Simulation summary

[r²SCAN] NpCm2N4 [Pbam, #55]: electron mass (along c) = 0.64 m_e, electron mass (along a) = 0.65 m_e, electron mass (along b) = 2.5 m_e
[r²SCAN] Zr4As3P [P-3m1]: nearest neighbours (Zr–P) = 2.60 Å, nearest neighbours (Zr–As) = 2.67 Å
[rMS-RPBEl] CaRhAs [P-6m2, #187]: theoretical band gap = 0.00 eV
[r²SCAN] MgIr [Cmmm, #65]: unscreened plasma energy of free electrons = 4.23 eV, least unscreened plasma energy over polarisations = 3.22 eV, lowest plasmon = 17.24 eV, plasmonic quality −ε1/ε2 at 633 nm = 0.16, sunlight absorbed by an opaque piece = 41 %, daylight through a 10 nm film = 24 %
[r²SCAN] SrPdAgZn [R3m, #160]: states at the Fermi level = 0.39 per eV per atom
[r²SCAN] RuPt2Sn4 [R-3m, #166]: field gradient Vzz (Ru) = -9.05 ×10²¹ V/m², field gradient's asymmetry (Ru) = 0.00, quadrupole coupling size (Ru) = 101 MHz, highest NQR line (Ru) = 30.2 MHz
[PET-OMat-S (machine-learned potential)] NaMoCl6 [R-3, #148], uniaxially strained by +2% along [0001]: lowest optical phonon at the zone centre (negative if imaginary) = 48.16 cm⁻¹
[r2SCAN shifted to the HSE06 gap] RbEuO2 [R-3m, #166]: refractive index at 589 nm (across c) = 1.92, refractive index at 589 nm (along c) = 1.78
[HSE] tavorite-type Fe(SO4)(OH) [C2/c]: sizes of the largest moments within atomic spheres (Fe) = 4.07 μB [expt.: Fe(SO4)(OH) (Pnma): ordered moment 4.55 μB (for Fe, 4.2 K, neutron powder diffraction)]
[r²SCAN] Hf2Zr2TiC3N2 [P-6m2, #187], dilute solid solution of copper: heat of solution of Cu = 1.63 eV, heat of solution of Cu at saturation = 1.63 eV, change of volume by one atom of Cu = -1.3 Å³, excess of the heat at saturation over that from the element = 0.00 eV
[GGA-PBEsol] Mg2VO3 [P-3m1, #164]: energy of formation = -2.38 eV per atom
[r2SCAN+rVV10] Pt(001) on a polar orthorhombic hafnia-structured ZrO2(210) substrate: spacing = 2.06 Å
[HSE] Rh5Au [P4/mmm]: density of states within about 0.2 eV of the Fermi level = 0.909 states/eV per atom
[HSE] Ga3NP2 [Pmm2, #25]: theoretical band gap = 0.25 eV
[r²SCAN] Li2AgP4O12 [P-1]: nearest neighbours (P–O) = 1.47 Å, nearest neighbours (Li–O) = 1.94 Å, nearest neighbours (Ag–O) = 2.11 Å
[r2SCAN+rVV10] Sc2Te1.5S1.5 [Fddd], random alloy: mixing energy = 54.4 meV/atom, interaction parameter = 0.363 eV per shared site, density = 4.33 g/cm³, volume above Vegard's law = 0.5 %
[r²SCAN] Ti5WRh4 [P4/mmm, #123]: states at the Fermi level = 0.81 per eV per atom
[r²SCAN] Li2MgSiO4 [P2_1/c, #14], T = 600 K: frequency below which heat is carried in 100 nm grains (50%) = 99 cm-1, frequency below which heat is carried in 100 nm grains (90%) = 237 cm-1
[r²SCAN] Cs3Ag2AcF9 [P-3m1, #164]: states at Fermi level with spin-orbit coupling = 0.22 per eV per atom
[r²SCAN] Ca3YbN2I2 [P3m1, #156]: electron density of states mass = 1.8 m_e, effective density of conduction states at 300 K = 6.3e+19 per cm³, distance to the next conduction band = 0.25 eV, distance to the next valence band = 0.00 eV
[PET-OMAD-S (machine-learned potential)] MgAuBi [P6_3/mmc, #194]: energy of formation = -0.15 eV per atom
[GGA-PBEsol] Hf4Ir4Co2Ni2Al3Ga [Fmm2, #42]: volume = 14.6 Å³ per atom
[r2SCAN+rVV10] K4Sn2Sb2BrCl(11-20) surface [R3m, #160]: surface energy = 0.46 J/m²
[r²SCAN] orthorhombic PdS2, 2D sheet, number of layers: 1: surface electron affinity = 4.30 eV